{"compound": "BaCd2C3N6", "space_group": "C2/m", "method": "BLYP", "volume [Å^3/atom]": 16.4}
{"compound": "Hf2MnRb2Se6", "space_group": "No. 12", "method": "r2SCAN+rVV10", "rubidium electric field gradient (V_zz) [×10²¹ V/m²]": -6.10, "EFG asymmetry (Rb)": 0.09, "absolute value of the nuclear quadrupole coupling constant of rubidium [MHz]": 19.7, "maximum rubidium nuclear quadrupole resonance (NQR) frequency [MHz]": 9.86, "manganese electric field gradient (V_zz) [×10²¹ V/m²]": 0.37, "EFG asymmetry (Mn)": 0.17}
{"compound": "OsBa3LiO6", "space_group": "No. 167", "method": "r²SCAN", "valence-band hole effective mass within the ab plane [m_0]": 20, "hole effective mass along the c axis [m_0]": 11}
{"compound": "RhFeSb4", "space_group": "No. 2", "method": "r²SCAN", "magnetic moment per atom [μB per atom]": 0.00}